Formula & Symmetry & Method & Result \\
\hline
Li$_3$Pb & Fm-3m & DFT-PBEsol & unit cell volume 291.8 Å³; number of atoms in the cell 16 \\
Mg$_2$PtAg & Fm-3m & DFT (LDA) & unit cell volume (16 atoms) 252.6 Å³; volume per atom 15.78 Å³ \\
Ba$_2$ZnS$_2$F$_2$ & P-4m2 & DFT-HSE06 & unit cell volume (Z = 1) 152.5 Å³ \\
InAl$_5$N$_6$ & R3 & DFT-HSE06 & unit cell volume (hexagonal axes, 36 atoms) 400.1 Å³; volume per atom 11.11 Å³ \\